Pb2WO5 (C2/m)
functional: r2SCAN with spin-orbit coupling
r2SCAN spin splitting at the valence band maximum: 0.000 meV
r2SCAN Rashba coefficient αR at the valence band maximum: 0.00 eV Å
r2SCAN spin splitting at the conduction band minimum: 0.000 meV
r2SCAN Rashba coefficient αR at the CBM: 0.00 eV Å
valley splitting at the valence band maximum (r2SCAN): 0.000 meV

MnNiCuIn (F-43m)
functional: r2SCAN
calculated band gap: 0.00 eV

β-AlCo
functional: PBEsol
cell volume per atom: 11.2 Å3/atom

Pb3O4 (Pnnm)
functional: r2SCAN+rVV10
magnetic moment per atom: 0.00 μB/atom

KNa2AuO2 (Pnnm)
functional: HSE06
calculated band gap: 3.57 eV

tetragonal Pd5K10Cl24 (P4mm)
functional: HSEsol
calculated band gap: 1.74 eV

trigonal HgCd2S2Se (P3m1)
functional: GLLB-SC
orientationally averaged effective hole mass (harmonic average): 0.197 m₀

cubic Ag2O (Pn-3m), (111) slab, 10.9 Å thick film
functional: HSEsol
E_vac − E_VBM: 5.83 eV

half-Heusler CoTiAs
functional: PET-OMat-S+D3(BJ) (machine-learned potential)
longitudinal wave velocity of the polycrystalline aggregate: 6.449 km/s
transverse sound velocity vt of the polycrystalline aggregate: 3.577 km/s
Debye temperature from elastic constants: 490.2 K

cubic PdAg3Mg4Sb4 (P-43m)
functional: PBEsol
cell volume per atom: 22.0 Å3/atom

Rh2O3(II)-type Cr2O3, transition: Néel
functional: r2SCAN+U fit to orders, Monte Carlo
T_N from exchange constants fitted to spin-configuration energies: 103 K
measured: Cr2O3 (R-3c): Néel temperature 307 K (bulk, approximate)

tetragonal VTaO4 (I41md)
functional: r2SCAN+U
cell volume per atom: 11.1 Å3/atom